- Ti₂Mo₂Rh in I4/mmm: PET-OMat-S (machine-learned potential) conventional cell volume (10 atoms) 154.6 Å³
- Zn₂Ge in Fm3̄m: MS-B86bl unit cell volume (12 atoms) 214.6 Å³, volume per atom 17.88 Å³
- Sn₅SSe₈Te in P3m1: r²SCAN+D3(BJ) volume of the unit cell (15 atoms) 397.9 Å³, volume per atom 26.53 Å³
- Ta₂W₂O₁₁ in R3̄m: MACE-MPA-0+D3(BJ) (machine-learned potential) cell volume (hexagonal axes) 736.2 Å³, number of atoms in the cell 45
- Cu₆PdO₈ in Immm: r²SCAN unit cell volume (30 atoms) 339.9 Å³, volume per atom 11.33 Å³
- W₃Mo in P2/m: EAM (force field) volume of the conventional unit cell 63.49 Å³, number of atoms in the cell 4
- Sc₄Pt₂AgZn in R3̄m: SevenNet-0 (machine-learned potential) volume of the unit cell (hexagonal axes, 24 atoms) 450.4 Å³
- rock-salt hafnium(IV) carbide in Fm3̄m: r²SCAN+rVV10 cell volume (Z = 4) 99.28 Å³